Computed values

| Crystal | Symmetry | System | Theory | Remark | Result |
|---|---|---|---|---|---|
| TiMg₃BaN₄ | Cm | vacant magnesium site, on the 2a site, fractional coordinates 0.37, 0, 0.19 | r2SCAN with HSE06 band edges | further charges may be stable | zero-phonon line energy E_ZPL for capture of an electron by the defect with charge -1 2.10 eV; reorganization energy for electron capture by the q = -1 defect 0.57 eV; mean energy of the phonons coupled to electron capture by a center of charge -1 55 meV; E_em (radiative e⁻ capture, initial charge -1) 1.53 eV |
| BeMgSe₂ | I4̄2d | lithium-on-beryllium substitution | r2SCAN with HSE06 band edges | further charges may be stable | zero-phonon line energy E_ZPL for capture of an electron by the defect with charge 0 2.84 eV; reorganization energy for electron capture by the q = 0 defect 0.49 eV; mean energy of the phonons coupled to electron capture by a center of charge 0 38 meV; lower limit on the Huang–Rhys factor for electron capture by a center of charge 0 12.9; classical barrier for nonradiative electron capture in the 0 charge state 2.80 eV; E_em (radiative e⁻ capture, initial charge 0) 2.35 eV |